Zr4IrCu in I422 by r²SCAN => intensity reflection coefficient at 450 nm 55 %, intensity reflection coefficient at 550 nm 57 %, intensity reflection coefficient at 633 nm 59 %, intensity reflection coefficient at 650 nm 60 %
α-quartz germanium(IV) oxide, native Ge interstitial (Geᵢ), in the growth limit that most favours this defect by r2SCAN with HSE06 band edges (remark: further charges may be stable) => formation energy in the +4 charge state with the Fermi level at the valence band maximum -6.88 eV, formation energy in the +3 charge state with the Fermi level at the valence band maximum -5.20 eV, formation energy in the +2 charge state with the Fermi level at the valence band maximum -4.14 eV, formation energy in the 0 charge state with the Fermi level at the valence band maximum 3.40 eV
Mg3ZnSe4 in P-43m, Al on Zn's site, in the growth that favours it most by r2SCAN+rVV10 with HSE06 band edges => ΔH_f (E_F = E_VBM + E_g/2) -0.43 eV
Ca₄PuS₅ in I4/mmm by r²SCAN => total magnetic moment per atom 0.00 μ_B/atom